DFT results

Task: estimate the r²SCAN+SOC result for tetragonal ScTaFe$_2$ [P4/mmm].
Answer: magnetic anisotropy constant K 2.05 MJ/m³ and magnetic anisotropy energy (MAE) 0.37 meV per magnetic atom

Q: What does r²SCAN give for trigonal GaPbIO$_6$ [P312] (-0.5% equibiaxial strain in (0001))?
A: The lowest Γ-point phonon frequency excluding acoustic modes (imaginary reported as negative) is 79.53 cm⁻¹, the orientationally averaged electronic relative permittivity ε$_r$,∞ is 4.111 and the directionally averaged long-wavelength refractive index is 2.027.

Q: What does r²SCAN give for the (100) cubic Ba$_2$ZnTeO$_6$ surface [Fm-3m] (terminated by half a layer of Ba, with O beneath, from the bulk band edges)?
A: The surface ionization potential is 4.28 eV.

Task: estimate the r²SCAN result for monoclinic Mg$_8$Ir$_2$Zn [C2/m].
Answer: 450 nm reflectance 63 %, 550 nm reflectance 66 %, 633 nm reflectance 64 % and 650 nm reflectance 64 %

Q: What does HSE give for orthorhombic barium tungstate (BaWO$_4$) [Cmcm]?
A: The calculated direct gap E$_g$^dir is 3.54 eV, the bandgap calculated with spin–orbit coupling (SOC) is 3.43 eV and the calculated minimum direct band gap with spin-orbit coupling is 3.48 eV.

Q: What does r²SCAN-L give for trigonal Lu$_2$CN$_2$O$_2$ [P-3m1]?
A: The direction-averaged hole mass m$_h$ (harmonic mean) is 2.188 m0.

Task: estimate the r²SCAN+U result for trigonal CoGeTeO$_6$ [P-31c] (calculated at 600 K).
Answer: third- to second-order force ratio F$_3$/F$_2$ in percent at classical thermal displacements 16, percentage contribution of four-phonon processes to the scattering of heat-carrying phonons 8 and percentage contribution of tunneling to thermal conductivity 7

Q: What does r²SCAN give for KAgHF6 [P1]?
A: The E$_{hull}$ is 46 meV/atom, the atomisation energy per atom is 2.89 eV atom⁻¹ and the density is 3.34 g/cm3.

Task: estimate the r²SCAN+rVV10 result for hexagonal Pd$_2$Ge(10-11) deposited on tetragonal MnF$_2$(110) (remark: this method failed a lab check: work of separation).
Answer: W$_{sep}$ 0.67 J/m^2

Task: estimate the r²SCAN+rVV10 result for monoclinic C$_{10}$H$_{14}$CoN$_2$O$_{10}$P$_2$ [P2$_1$/c].
Answer: magnetic moment on the cobalt atom 2.58 μB

Task: estimate the PET-OMat-S (machine-learned potential) result for cubic ordered Ge$_{0.625}$Si$_{0.375}$ [P-43m].
Answer: lowest Γ-point phonon frequency excluding acoustic modes (imaginary reported as negative) 89.32 cm⁻¹

Q: What does GGA-PBEsol give for the (001) tetragonal ReAg$_6$Al$_2$ surface [I4/mmm]?
A: The γ$_{surf}$ is 1.06 J/m^2.

Task: estimate the r²SCAN+rVV10 with dielectric-dependent hybrid r²SCAN band edges result for the tetragonal CdGeAs$_2$(110)/chalcopyrite MgGeAs$_2$(110) interface (remark: not checked against measurements).
Answer: valence band lineup (CdGeAs$_2$ measured from MgGeAs$_2$) 0.41 eV and conduction band lineup (CdGeAs$_2$ measured from MgGeAs$_2$) -0.82 eV

Q: What does PET-OMat-S (machine-learned potential) give for TiTcNiAl [F-43m] (on the lattice of TiTcPtAl)?
A: The longitudinal wave speed c$_L$ in a polycrystal is 5.841 km s⁻¹, the transverse sound velocity v$_t$ of the polycrystalline aggregate is 3.272 km s⁻¹ and the elastic-constant Debye temperature T$_D$ is 443.4 K.

Task: estimate the r²SCAN result for cubic K$_2$LiAlF$_6$.
Answer: average K Bader charge 0.89 e, average Li Bader charge 0.93 e, average Al Bader charge 2.63 e and average F Bader charge -0.89 e

Q: What does r²SCAN give for ScCo2Sn [Fm-3m]?
A: The frequency of the most intense Raman mode is 187 cm⁻¹.

Task: estimate the r²SCAN+rVV10 result for melt-quenched amorphous HfO$_2$–MgO (78 mol% HfO$_2$, 22 mol% MgO) (remark: a learned potential made the glass).
Answer: density 8.588 g/cm3, Young's modulus E 156.070 GPa, mean cationic coordination number ⟨CN⟩ 6.139, average bond distance 2.095 Å and energy of formation ΔE$_f$ -3.609 eV atom⁻¹

Task: estimate the r²SCAN+rVV10 result for monoclinic ScIn$_2$Cl$_5$ [C2/c].
Answer: density 3.53 g/cm3, decomposition energy (negative if stable) 1 meV/atom and atomisation energy per atom 3.75 eV atom⁻¹

Task: estimate the r²SCAN with HSE06 band edges result for interstitial Cu in Mo2O4(P2O7) [Pnma] (in the growth that favours it most) (remark: further charges may be stable).
Answer: E$_{form}$ at the VBM (q = +2) -3.78 eV and E$_{form}$ at the VBM (q = +1) -1.79 eV

Task: estimate the r²SCAN result for NbV2In [P4/mmm].
Answer: average Nb Bader charge -0.03 e, average V Bader charge 0.32 e and average In Bader charge -0.61 e

Task: estimate the r²SCAN+rVV10 result for C8H12Ag2N4O6S [C2/c].
Answer: ratio of bulk to shear moduli (K/G) 3.02, longitudinal speed of sound 4.08 km s⁻¹, transverse sound velocity 1.96 km s⁻¹, mean sound velocity v$_m$ 2.20 km s⁻¹, Debye characteristic temperature 307 K and κ$_{min}$ 0.98 W/m·K

Q: What does r²SCAN+rVV10 give for monoclinic C$_5$H$_5$BrCuIN$_2$ [P2$_1$/c]?
A: The ΔE(VB1–VB2) is 0.00 eV.

Q: What does GFN1-xTB (tight binding) give for orthorhombic ordered AlAs$_{0.8}$Sb$_{0.2}$ [Imm2]?
A: The V/N is 22.3 Å³ per atom.

Task: estimate the r²SCAN+rVV10 result for orthorhombic ytterbium(II) bromide (YbBr$_2$) [Pbcn].
Answer: mean Yb on-site force constant 83 N/m and mean Br on-site force constant 56 N/m